half-Heusler LuNiSb (F-43m, cubic) | r2SCAN | conventional cell volume (Z = 4): 241.2 Å³
LiIr2Si (Fm-3m) | r2SCAN | conventional cell volume: 192.0 Å³ | number of formula units Z: 4
wurtzite magnesium telluride | r²SCAN+rVV10 | conventional cell volume (Z = 2): 133.7 Å³
La6Rh3Pd (P21/m, monoclinic) | PBEsol | conventional cell volume (20 atoms): 555.4 Å³ | volume per atom: 27.77 Å³